First-principles data

La₃Co₄Si₄Cl in I4̄m2, No. 119
functional: r²SCAN
volume of the unit cell (24 atoms): 458.4 Å³

Ba₂BiInS₅ in Cmc2₁, No. 36
functional: r2SCAN0
volume of the conventional unit cell (36 atoms): 991.1 Å³

La₄HfTi₃O₁₄ in R3̄m, No. 166
functional: PET-MAD-S 1.6+D3(BJ) (machine-learned potential)
conventional cell volume (hexagonal axes, 66 atoms): 862.7 Å³

ScInN₂ in P3m1, No. 156
functional: GGA-PBE
volume of the unit cell: 147.4 Å³
number of formula units Z: 3

NaLiPdH₄ in Pmmm, No. 47
functional: HSE
cell volume V (Z = 1): 79.17 Å³

ZrMnP in Pnma, No. 62
functional: r²SCAN
volume of the conventional unit cell: 177.7 Å³
number of formula units Z: 4

Mg₂AlGa₃Te₈ in C2, No. 5
functional: HSE
unit cell volume: 915.8 Å³
number of formula units Z: 2

Ca₂TeH₂ in I4/mmm, No. 139
functional: r²SCAN
unit cell volume (10 atoms): 190.3 Å³

Hf₃CdC₂ in P6₃/mmc, No. 194
functional: BEEF-vdW
unit cell volume: 193.6 Å³
number of formula units Z: 2

CoZn₂Al₄ in Cmcm, No. 63
functional: GGA-PBE
volume of the conventional unit cell (28 atoms): 421.4 Å³
volume per atom: 15.05 Å³

Y₂Si₃Al₃ in Pmmm, No. 47
functional: optB88-vdW
volume of the unit cell (Z = 1): 150.4 Å³
volume per atom: 18.81 Å³

GeAs in C2/m
functional: r²SCAN
volume of the unit cell: 598.3 Å³
number of atoms in the cell: 24
volume per atom: 24.93 Å³

YPt3Al9 in R32
functional: r²SCAN
unit cell volume (hexagonal axes, Z = 6): 1365 Å³
volume per atom: 17.50 Å³

LaCu₃Ni₂ in Cmmm, No. 65
functional: optB86b-vdW
cell volume V: 178.1 Å³
number of formula units Z: 2

Sc₄TiNi₅ in Cmmm, No. 65
functional: r²SCAN
unit cell volume (Z = 2): 303.2 Å³

BeCdSn₂P₄ in I4̄, No. 82
functional: r2SCAN+rVV10
unit cell volume: 357.1 Å³
number of formula units Z: 2

InSbO3 in R-3
functional: r2SCAN+rVV10
unit-cell volume (hexagonal axes, Z = 6): 498.9 Å³

monoclinic digallium trisulfide in Cc, No. 9
functional: r²SCAN
conventional cell volume (Z = 4): 439.4 Å³
volume per atom: 21.97 Å³

Sr₃EuN₂I₂ in P3m1, No. 156
functional: r2SCAN+rVV10
unit cell volume (8 atoms): 208.3 Å³

CrCdAlF₆ in P312, No. 149
functional: r²SCAN
cell volume V: 141.6 Å³
number of formula units Z: 1

Nb₃As₂Te in P6̄m2, No. 187
functional: r²SCAN
unit cell volume (6 atoms): 113.4 Å³
volume per atom: 18.90 Å³

LaNbO4 in F-43m
functional: SevenNet-0+D3(BJ) (machine-learned potential)
volume of the unit cell (24 atoms): 881.1 Å³
volume per atom: 36.71 Å³

Ga₅PAs₄ in I4̄, No. 82
functional: LDA
conventional cell volume: 433.4 Å³
number of atoms in the cell: 20
volume per atom: 21.67 Å³

CrZr₂O₆ in P1̄, No. 2
functional: r2SCAN+U
volume of the conventional unit cell: 97.11 Å³
number of formula units Z: 1